First-principles data

- YbCrSb3 (Pbcm, orthorhombic), 121Sb Mössbauer spectroscopy: r2SCAN average isomer shift relative to InSb -0.47 mm/s
- InSnSb2 (R-3m): PET-OMat-S (machine-learned potential) lowest optical-branch frequency at the BZ center (negative for an imaginary mode) 78.15 cm^-1
- TiRuAl2 (F-43m, cubic): LDA compression modulus 182 GPa
- MgGa4O7 (C2/c, monoclinic), missing O atom, crystallographic site 4e at (0, 0.45, 0.25), synthesis conditions most favoring the defect: r2SCAN with HSE06 band edges (remark: further charges may be stable) formation energy (E_F = E_g/2) 0.10 eV
- Mg2TaN3 (C2/m): r2SCAN + SOC Seebeck coefficient along the maximum-conductivity direction at zero doping and T = 900 K -436 μV/K, Seebeck coefficient α without doping (second most conductive axis, T = 900 K) -523 μV/K, 900 K undoped thermopower along the axis of third-highest σ 20 μV/K
- BeF2(10-10) [P3121]/KI(110) [Fm-3m] junction: r2SCAN+rVV10 with HSE06 band edges valence band offset E_v(BeF2) − E_v(KI) -4.90 eV, conduction band offset E_c(BeF2) − E_c(KI) 1.46 eV
- NaAgS5 (P2/c, monoclinic): r2SCAN+rVV10 ΔH_f -0.29 eV per atom
- (001)-oriented Ca2NF surface (Fd-3m, cubic), 4.9-Å-thick slab: PBEsol+D3(BJ) (remark: doubtful: it includes the strain energy of another functional's geometry) γ_surf 1.07 J/m^2
- ZnH2C4O4 (C2/c, monoclinic), valence-band holes: HSE06 + SOC thermopower S with 1e+18 carriers/cm³ at 600 K 777 μV/K, thermopower S with 1e+19 carriers/cm³ at 600 K 579 μV/K, thermopower S with 1e+20 carriers/cm³ at 600 K 381 μV/K, thermopower S with 1e+21 carriers/cm³ at 600 K 186 μV/K
- Co3(BO3)2 (P21212): HSE06 calculated minimum direct band gap 4.35 eV
- YIrBi (P-62m, hexagonal): r2SCAN n(Y 4d) per atom summed over filled states 2.1, mean energy of the filled yttrium 4d states measured from the Fermi level -2.89 eV, n(Ir 5d) per atom summed over filled states 8.2, mean energy of the filled iridium 5d states measured from the Fermi level -2.66 eV, n(Bi 6s) per atom summed over filled states 1.6, mean energy of the filled bismuth 6s states measured from the Fermi level -12.05 eV
- CaSn(H2PO2)6 (R-3, rhombohedral): r2SCAN+rVV10 vibrational free energy at 50 K 149 meV/atom, vibrational free energy at 100 K 148 meV/atom, vibrational free energy at 200 K 139 meV/atom, vibrational free energy at 298 K 125 meV/atom, vibrational free energy at 600 K 59 meV/atom, vibrational free energy at 1000 K -73 meV/atom
- Rb2YScTe4 (P2/m, monoclinic), Y on the Sc site, defect formation energy minimized over growth conditions: r2SCAN+rVV10 with HSE06 band edges defect formation energy of the 0 charge state for E_F at the valence band edge -0.02 eV
- Na5P3O10 (C2/c, monoclinic): r2SCAN stiffness matrix element C44 25.5 GPa, stiffness matrix element C55 30.7 GPa, stiffness matrix element C66 24.0 GPa, stiffness matrix element C15 21.7 GPa, stiffness matrix element C25 -3.4 GPa, stiffness matrix element C35 6.5 GPa
- K3GdAs2S8 (C2/c, monoclinic): r2SCAN+rVV10 net spin moment 0.50 Bohr magnetons per atom
- LaCN2Br (P21/m, monoclinic): r2SCAN50 calculated minimum direct energy gap 7.492 eV
- Ir3In2Al (P4/mmm): PET-OMat-S (machine-learned potential) lowest optical-branch frequency at the BZ center (negative for an imaginary mode) 53.52 cm^-1
- Pd6AlSn (P4/mmm): r2SCAN calculated E_g^SOC 0.00 eV
- La5Si3/Si(111), with Sn segregated at the interface: r2SCAN interface energy E_int -0.17 J/m^2
- BaCuO2(O2) (P-1, triclinic), at T = 300 K: r2SCAN ω at 50% κ_ph accumulation (100 nm grains) 46 cm^-1
- K2LiPSe4 (Fddd, orthorhombic): r2SCAN+rVV10 shifted to the HSE06 gap calculated onset energy in excess of the band gap E_g 0.38 eV, threshold energy for direct absorption of 10 per micrometer 3.60 eV, direct absorption coefficient at 589 nm 0.00 per μm, ideal solar cell efficiency η (thickness L = 0.5 μm, direct absorption) 6.7 %
- CaPb2SnTe4 (P4/mmm, tetragonal), cell parameters taken from SrPb2SnTe4: evGW0@PBEsol calculated minimum direct energy gap 0.866 eV
- Ba2InSbTe5 (Cmc21, orthorhombic): r2SCAN+rVV10 K/G 1.89, longitudinal wave velocity 3.12 km/s, speed of sound (transverse waves) 1.74 km/s, Debye velocity 1.93 km/s, characteristic Debye temperature Θ 174 K, minimal lattice thermal conductivity (k_min) 0.33 W/m-K
- Zr(0001) [P63/mmc] on ZnAl2Te4(100) [I-4]: r2SCAN+rVV10 with HSE06 band edges (remark: this method failed a lab check: a barrier's change between two metals on one substrate) Schottky barrier height for electrons 1.46 eV, Schottky barrier height for holes 0.738 eV
- EuVSi2O7 (C2, monoclinic): r2SCAN+U electronic DOS at the Fermi energy 0.25 per eV per atom
- Zn0.3125Cd0.6875Se0.6875Te0.3125/Cd0.5Hg0.5Se interface (substrate: GaSb(001)): HSE06 + SOC conduction band offset E_c(Cd0.5Hg0.5Se) − E_c(Zn0.3125Cd0.6875Se0.6875Te0.3125) -0.871 eV, valence band offset E_v(Zn0.3125Cd0.6875Se0.6875Te0.3125) − E_v(Cd0.5Hg0.5Se) 0.0988 eV, calculated band gap E_g of Zn0.3125Cd0.6875Se0.6875Te0.3125 1.28 eV, calculated band gap E_g of Cd0.5Hg0.5Se 0.511 eV
- CaRuIrAs2 (I-4m2, tetragonal): r2SCAN EFG V_zz (As) -2.81 ×10²¹ V/m², η_Q(As) 0.99, size of the As NMR quadrupolar coupling C_Q 21.1 MHz, frequency of the uppermost As NQR line 12.2 MHz
- Zr3FeRh2 (P4/mmm, tetragonal): r2SCAN imaginary part of the interband dielectric function at 3 eV 14, imaginary part of the interband dielectric function at 5 eV 13
- CsKNa2Li12Si4O16 (I4/m, tetragonal): r2SCAN highest lattice vibrational frequency 1009 cm^-1, highest LO phonon frequency at Γ 1009 cm^-1, DOS-weighted average phonon frequency ω_av 422 cm^-1, Debye temp. (from avg. phonon frequency) 809 K, largest frequency gap in the phonon band structure 202 cm^-1, energy of zero-point lattice vibrations 78.4 meV/atom
- Cu2Be4SiO8 (P42/mcm, tetragonal): r2SCAN+U (remark: without LO-TO splitting) highest optical phonon frequency at Γ 1091 cm^-1
- In2Pb3S3Te3 (R3m, rhombohedral): r2SCAN+rVV10 volume per atom 29.0 Å³/atom
- amorphous Hf58La28Si8Ba6 oxynitride with 14% N: r2SCAN+rVV10 (remark: a learned potential made the glass; this method failed its lab check; its conductivities tend to be low) κ at 300 K in the Allen-Feldman model 0.696 W/m-K, heat diffusivity at 300 K 0.312 mm²/s